Crystal & Space group & Theory & Result \\
\hline
galenobismutite (Bi2PbS4) & - & r2SCAN+rVV10 & density of states effective mass for electrons 0.43 m₀; effective density of states for electrons at room temperature 7.1e+18 per cm³; energy offset of the second conduction band from the first 0.00 eV; hole mass 0.68 m₀; valence-band density-of-states effective mass 1.7 m₀; NV (300 K) 5.6e+19 per cm³ \\
ScTl2RbBr6 & R-3, No. 148 & r2SCAN+rVV10 & density of states effective mass for electrons 6.3 m₀; effective density of states for electrons at room temperature 4e+20 per cm³; energy offset of the second conduction band from the first 0.00 eV; hole mass 2.4 m₀; valence-band density-of-states effective mass 3.1 m₀; NV (300 K) 1.4e+20 per cm³ \\
Mn2GaCr3O8 & R-3m & r2SCAN+U & density of states effective mass for electrons 1.3 m₀; effective density of states for electrons at room temperature 3.8e+19 per cm³; splitting between the lowest CB and the next like-spin CB 0.17 eV; ΔE from CBM to opposite-spin CBM 0.20 eV; hole mass 1.5 m₀; valence-band density-of-states effective mass 1.8 m₀ \\
SrH2BrF8 & P-1, No. 2 & r2SCAN meta-GGA & density of states effective mass for electrons 19 m₀; effective density of states for electrons at room temperature 2.2e+21 per cm³; splitting between the lowest CB and the next like-spin CB 3.46 eV; valence-band density-of-states effective mass 23 m₀; NV (300 K) 2.7e+21 per cm³; energy separation to the next valence band of the same spin 0.58 eV \\
Li2Mn3CrO8 & C2/m & r2SCAN+U & density of states effective mass for electrons 0.58 m₀; effective density of states for electrons at room temperature 1.1e+19 per cm³; splitting between the lowest CB and the next like-spin CB 0.34 eV; ΔE from CBM to opposite-spin CBM 0.75 eV; hole mass 2.3 m₀; valence-band density-of-states effective mass 2.2 m₀ \\
CeYH2Cl4 & P-6m2 & r2SCAN+rVV10 & density of states effective mass for electrons 26 m₀; effective density of states for electrons at room temperature 3.4e+21 per cm³; splitting between the lowest CB and the next like-spin CB 0.00 eV; valence-band density-of-states effective mass 22 m₀; NV (300 K) 2.5e+21 per cm³; energy separation to the next valence band of the same spin 0.00 eV \\
Na3VS3O12 & P-1, No. 2 & r2SCAN+U & density of states effective mass for electrons 14 m₀; effective density of states for electrons at room temperature 1.4e+21 per cm³; splitting between the lowest CB and the next like-spin CB 0.41 eV; ΔE from CBM to opposite-spin CBM 1.26 eV; hole mass 14 m₀; valence-band density-of-states effective mass 9.2 m₀ \\
Sr2VO9As2 & Cc, No. 9 & r2SCAN+U & density of states effective mass for electrons 5.2 m₀; effective density of states for electrons at room temperature 3e+20 per cm³; splitting between the lowest CB and the next like-spin CB 0.02 eV; ΔE from CBM to opposite-spin CBM 0.77 eV; hole mass 11 m₀; valence-band density-of-states effective mass 10 m₀ \\